Simulation summary

| Formula | Space group | Method | Result |
|---|---|---|---|
| GaCrO3 | C2/c | DFT-r2SCAN | volume of the conventional unit cell 420.4 Å³; number of atoms in the cell 40; volume per atom 10.51 Å³ |
| nickel(I) iodide | P-3m1, no. 164 | DFT-r2SCAN | volume of the conventional unit cell 102.2 Å³; number of atoms in the cell 4 |
| PbCdSSe | R3m | DFT-PBEsol | volume of the conventional unit cell (hexagonal axes) 286.6 Å³; number of formula units Z 3; volume per atom 23.88 Å³ |
| Cs6PtTe | Amm2, no. 38 | rev-vdW-DF2 | volume of the conventional unit cell (Z = 2) 971.2 Å³ |